formula, symmetry, theory, remark, result
rhombohedral Hg2AsI, R3m, GGA-PBEsol, -, "unit cell volume (hexagonal axes, Z = 3) 400.5 Å³; volume per atom 33.37 Å³"
rhombohedral bismuth manganite, R3, GGA-PBEsol, not the ground state, "unit cell volume (hexagonal axes, 30 atoms) 356.2 Å³"
monoclinic Sr6Ag3Al2Sn, C2, HSE, doubtful: it relaxed to a cell whose proportions differ from the given one's by over 8%, unit cell volume 805.7 Å³; number of formula units Z 2
η-uranium trioxide, -, HSE, -, unit cell volume 220.0 Å³; number of atoms in the cell 16; volume per atom 13.75 Å³
HfTiNbGa, P4mm, HSE, -, unit cell volume (Z = 1) 72.11 Å³
Ru5Ir2Si2Ge2, P3m1, GGA-PBEsol, -, unit cell volume (11 atoms) 158.7 Å³
wurtzite beryllium telluride, -, GGA-PBEsol, -, unit cell volume 88.35 Å³; number of formula units Z 2
monoclinic Ge2H12Ga2N2, P2_1/c, rVV10, -, unit cell volume 441.1 Å³; number of atoms in the cell 36; volume per atom 12.25 Å³
InGa5N6, R3, SevenNet-0 (machine-learned potential), -, "unit cell volume (hexagonal axes, Z = 3) 445.7 Å³"
filled skutterudite CaFe4Sb12, -, r2SCAN+D3, -, unit cell volume 761.9 Å³; number of formula units Z 2; volume per atom 22.41 Å³
orthorhombic Ba2SrS3, Immm, MACE-MPA-0 (machine-learned potential), -, unit cell volume 382.7 Å³; number of atoms in the cell 12
In3PAs2, Imm2, GGA-PBEsol, -, unit cell volume 327.2 Å³; number of formula units Z 2